| crystal | space group | case | functional | remark | result |
|---|---|---|---|---|---|
| Na6CdCl8 | Fm-3m | Cd on Na's site | r2SCAN with HSE06 band edges | - | ZPL energy for hole capture by the 0 charge state 4.43 eV; Franck–Condon shift for hole capture at charge 0 1.57 eV; average vibrational quantum for hole capture by a center of charge 0 23 meV; lower limit on the Huang–Rhys factor for hole capture by a center of charge 0 67.2; classical hole capture barrier from the configuration coordinate diagram (initial charge 0) 1.29 eV; peak photon energy emitted if hole capture by the 0 charge state is radiative 2.85 eV |
| rhombohedral RbTl2YCl6 | R3 | - | r2SCAN shifted to the HSE06 gap + spin-orbit coupling | - | static index of refraction (electronic only) 1.80; ion-clamped dielectric constant 3.24; n(589 nm) 1.84; optical birefringence (λ → ∞) 0.031; Δn(589 nm) 0.035; V-number 26 |
| rhombohedral Fe2Ni2Ga | R-3m | - | r²SCAN | - | net magnetization 1.33 μB/atom |
| rhombohedral La4Ge3S12 | R3c | - | HSE06 | - | ion-clamped dielectric constant 6.05; refractive index 2.46; birefringence δ 0.006; electronic zero-frequency reflectivity R(0) 0.178; electronic part of the polarisability (αel) 67.6 Å³ per formula unit |
| film of orthorhombic CuTe(001) on cubic AlP(110) | - | - | r2SCAN+rVV10 with HSE06 band edges | this method failed a lab check: a barrier's change between two metals on one substrate | Ec − EF at the interface 1.11 eV; EF − Ev at the interface 1.15 eV |
| Rh2Ge3Te3 | Pca21 | - | r2SCAN+rVV10 | - | V/N 22.5 Å³/atom |
| monoclinic Th4GeAsSe2 | P2/m | - | r2SCAN+rVV10 | - | 6d-projected local density of states at the Fermi level per eV per thorium atom 0.64; 5f-projected local density of states at the Fermi level per eV per thorium atom 0.43; 4s-projected local density of states at the Fermi level per eV per germanium atom 0.001; 4p-projected local density of states at the Fermi level per eV per germanium atom 0.13; 4s-projected local density of states at the Fermi level per eV per arsenic atom 0.001; 4p-projected local density of states at the Fermi level per eV per arsenic atom 0.071 |
| monoclinic TiNbTe4 | P2/m | - | r2SCAN+rVV10 | - | V/N 27.9 Å³/atom |
| trigonal Mg10MnBi6Te2 | P3m1 | - | r2SCAN+rVV10 | - | E_exfol 14.4 meV Å⁻² |
| rhombohedral LaRh2CoGa4(11-20) surface | R-3m | d_slab = 10.4 Å | HSE06 | doubtful: it includes the strain energy of another functional's geometry | γ_surf 1.46 J/m2 |
| MgGa2Te4 | I422 | - | r2SCAN+rVV10 | has imaginary modes | lowest phonon frequency ω_min (imaginary shown as negative) -116 cm^-1 |
| monoclinic Na2MgSi5O12 | P2/c | - | r²SCAN | - | static k value 7.1 |
| monoclinic Sr2Pb2HoCu3O8 | P2_1/c | - | r2SCAN+U | - | Pb 6s orbital occupancy per atom 1.7; lead 6s band centre (filled states only, valence band top at zero) -6.38 eV; Pb 6p orbital occupancy per atom 1.3; lead 6p band centre (filled states only, valence band top at zero) -3.17 eV; Ho 5d orbital occupancy per atom 1.2; holmium 5d band centre (filled states only, valence band top at zero) -3.67 eV |
| monoclinic La2Mg3Ga2 | C2/m | - | r²SCAN | - | mean Bader charge on lanthanum atoms 1.15 e; mean Bader charge on magnesium atoms 0.81 e; mean Bader charge on gallium atoms -2.36 e |
| orthorhombic ZrSe5 | Cmcm | holes in the valence band | r2SCAN + spin-orbit coupling | The undoped crystal's own electrons and holes change the coefficient by 10 μV/K or more up to 10¹⁸ per cm³ at 300 K, up to 10¹⁹ at 600 K and up to 10²⁰ at 900 K, and the second set's often at heavier doping and lower temperature too. Those values, of which some even have their sign reversed, hang on the gap, and on giving electrons and holes the same relaxation time. r2SCAN usually makes a gap too narrow. HSE06 gives these bands a gap of 0.19 eV | Seebeck coefficient S at T = 900 K and doping concentration 1e+18 cm⁻³ -30 uV/K; Seebeck coefficient S at T = 900 K and doping concentration 1e+19 cm⁻³ 4 uV/K; Seebeck coefficient S at T = 900 K and doping concentration 1e+20 cm⁻³ 119 uV/K; Seebeck coefficient S at T = 900 K and doping concentration 1e+21 cm⁻³ 65 uV/K |
| Mg15Sb | P-6m2 | - | r²SCAN | - | electronic density of states at the Fermi level N(EF) 0.35 per eV per atom |
| orthorhombic Sc3Ga2Al3P8 | Cmm2 | under biaxial strain of +1.6% in the (001) plane | TPSS | - | electron effective mass 0.36 m_0 |
| monoclinic Ag2SeO3 | P2_1/c | - | r²SCAN | - | C11 65.5 GPa; C12 42.3 GPa; C13 36.8 GPa; C22 58.6 GPa; C23 43.1 GPa; C33 48.3 GPa |
| tetragonal C10H6Cl6HgN2 | P-4b2 | - | r2SCAN+rVV10 | - | average QTAIM atomic volume of Hg 18.8 Å3; average QTAIM atomic volume of C 9.8 Å3; average QTAIM atomic volume of N 13.3 Å3; average QTAIM atomic volume of H 5.6 Å3; average QTAIM atomic volume of Cl 31.1 Å3 |
| tetragonal LaPtIn5 | P4/mmm | - | r²SCAN | - | imaginary part of the interband dielectric function at 0.5 eV 49; imaginary part of the interband dielectric function at 0.75 eV 32; imaginary part of the interband dielectric function at 1 eV 28; imaginary part of the interband dielectric function at 1.25 eV 27; imaginary part of the interband dielectric function at 1.5 eV 26; imaginary part of the interband dielectric function at 2 eV 25 |
| Ca2Sn2AsP | P4mm | - | LAK | - | electronic DOS in a window of about ±0.2 eV centered on the Fermi energy 0.223 states/eV per atom |
| cubic TaCu | Pm-3m | - | PBEsol | - | electronic DOS in a window of about ±0.2 eV centered on the Fermi energy 0.470 states/eV per atom; mean Fermi velocity ⟨vF⟩ 3.724 10⁵ m/s |
| rhombohedral NiIr2Ge3 | R-3c | - | r²SCAN | - | imaginary part of the interband dielectric function at 3 eV 9.4; imaginary part of the interband dielectric function at 5 eV 13 |
| thortveitite (Sc2Si2O7) | C2/m | Co on Sc's site, in the growth that favours it most | r2SCAN with HSE06 band edges | - | formation energy E_f of the defect with charge 0 for a Fermi level at the top of the valence band 1.36 eV; formation energy E_f of the defect with charge -1 for a Fermi level at the top of the valence band 3.99 eV |
| VMoSSe3 | P3m1 | - | rev-vdW-DF2 | - | net magnetization 0.15 μB/atom |
| orthorhombic Mg3Zn2Ga3(130) surface | Cmcm | - | r²SCAN | - | γ_surf 0.81 J/m2 |
| monoclinic MgZn2Br6 | C2/c | - | r2SCAN+rVV10 | - | DOS effective mass md* of the conduction band 0.32 m_0; effective density of states at the conduction band edge at room temperature 4.6e+18 cm^-3; energy of the next conduction band above the lowest one 1.04 eV; hole mass 1.8 m_0; hole DOS mass mdh 3.4 m_0; effective density of states at the valence band edge at room temperature 1.6e+20 cm^-3 |
| monoclinic Ti4PtIn | C2/m | - | r²SCAN | - | ε1 at 633 nm -0.06; imaginary part of the dielectric function at 633 nm 23 |
| monoclinic NdSb3Te6 | P2_1/m | - | r2SCAN+rVV10 | 4f moments left out | net magnetization 0.00 μB/atom |
| Cs2VCl3F | Immm | - | HSE06 | - | computed Eg 3.98 eV |
| monoclinic C8H11FeO5 | P2_1/m | - | HSE06 | - | computed minimum vertical gap between the valence and conduction bands 3.65 eV |
| tetragonal Cu2SeCl(103) surface | I-42d | - | r2SCAN+rVV10 | perhaps lowered by a distortion | γ_surf 0.41 J/m2 |